Simulation summary

Mn3CrO6 (R-3); r2SCAN+U; G: 95.9 GPa; Young's modulus: 248 GPa; Poisson ratio: 0.29; volumetric mass density: 5.06 g/cc; bulk modulus under hydrostatic loading: 196 GPa; Ranganathan–Ostoja-Starzewski anisotropy index: 0.12
HfTeSe4 (C2/m); r2SCAN+rVV10 and r2SCAN; electron–LO-phonon coupling constant αe: 0.563; polaron binding energy E_pol (electron): 12 meV; electron polaron effective mass: 0.17 m_0; hole Fröhlich parameter αh: 0.652; binding energy of the hole polaron: 13 meV; polaronic hole mass: 0.22 m_0
ordered Zr0.75Ti0.25N (R-3m); isotropic Eliashberg theory in r2SCAN; superconducting Tc within the isotropic approximation to Eliashberg theory: 13.1 K
β-Si3N4 (P63/m), C_N-H_i associate; PBE0; (2+/0) CTL above the VBM: 0.45 eV; (0/2−) CTL above the VBM: 4.99 eV
Cs3Pb2F7 (I4/mmm); DFT (r2SCAN); basal-plane hole effective mass: 0.41 m_0
CsBrF2 (Pnnm), (010) in-plane biaxial strain of +0.5%; DD-r2SCANH; calculated band gap: 7.98 eV
Ca5Au4Zn (P4/mmm); DFT (r2SCAN); calculated band gap: 0.00 eV
AgGaAl5 (P4/mmm); DFT (r2SCAN); unscreened free-electron (Drude) plasma energy: 9.21 eV; minimum principal-axis bare plasma energy ħω_p,min: 7.86 eV; lowest plasmon frequency: 14.47 eV; LSPR quality factor −ε′/ε″ (λ = 633 nm): 0.98; solar absorptance at zero transmittance: 15 %; visible light transmittance of a 10 nm film: 10 %
Zr2Pd8Si (Immm); DFT (r2SCAN); electronic density of states at the Fermi level N(EF): 0.32 per eV per atom
Al4SnO7 (Pmn21), (100) surface, top layer a half-occupied layer of SnO, then AlO, from the bulk band edges; DFT (r2SCAN); VBM depth below vacuum: 6.32 eV
ZnNpF6 (Fm-3m); r2SCAN+U; width of the fully spin-polarized energy window below the VBM: 1.52 eV; spin splitting between the conduction band edges: 0.40 eV
Fe2SiO4 olivine; vdW-DF2; m_spin(Fe): 3.37 μB [measured: ordered moment = 3.88 μB (fayalite, for Fe, 10 K, M1 site, canted, neutron diffraction)]